r²SCAN+U run on Ba2La2Mn4O11 (Cmmm) finished: K0 = 146 GPa
DFT-r2SCAN run on Cs4K3NaF8 (R-3m) finished: average electron effective mass = 0.54 m_e
DFT-r2SCAN run on Rh14IrCu (Amm2) finished: DOS at EF = 1.41 per eV per atom
DFT-r2SCAN run on Y3Mg2Tl (P-3m1) finished: net spin moment = 0.00 μB/atom
PET-OMat-S (machine-learned potential) run on Co3Ag2Ni (C2/m) finished: lowest zone-centre optic mode frequency (negative when imaginary) = 87.50 1/cm
DFT-r2SCAN run on TiNiCuZn (F-43m) finished: calculated Eg = 0.00 eV
r²SCAN with HSE06 band edges run on MgZn7O8 (P3m1), Ce replacing Zn, 1b site (1/3, 2/3, 0.5), under the growth conditions most favorable for the defect (remark: further charges may be stable) finished: formation energy (EF = Eg/2) = 0.03 eV
DFT-r2SCAN run on BaPd2O4 (I41/a) finished: TC = 250 K, magnetic ordering temperature in the mean-field approximation = 411 K, ΘCW = 411 K, magnon band width = 371 meV
DFT-r2SCAN run on ZrTi2Ru (P4/mmm) finished: DOS at EF = 0.88 per eV per atom
r²SCAN+U run on BiMnO4 (I41/a) finished: Bi-site Vzz = 5.39 ×10²¹ V/m², asymmetry parameter η of the Bi EFG tensor = 0.02, Bi quadrupolar coupling constant CQ (absolute value) = 55.0 MHz, highest zero-field quadrupole resonance frequency of the Bi nuclei = 9.16 MHz, Mn-site Vzz = 4.44 ×10²¹ V/m², asymmetry parameter η of the Mn EFG tensor = 0.00
r²SCAN+U run on Y2CrO5 (Pnma) finished: Cr-site Vzz = -9.19 ×10²¹ V/m², asymmetry parameter η of the Cr EFG tensor = 0.79, Cr quadrupolar coupling constant CQ (absolute value) = 33.3 MHz, highest zero-field quadrupole resonance frequency of the Cr nuclei = 18.3 MHz
DFT-r2SCAN run on Sr2CaPt4Sn3 (P-4m2) finished: DOS at EF = 0.51 per eV per atom